{"compound": "NiAu2F8", "space_group": "P2_1/c", "system": "at 300 K", "method": "r2SCAN+U", "median speed (heat carriers along the best direction) [km/s]": 1.3, "median lifetime (heat carriers along the best direction) [ps]": 8.5}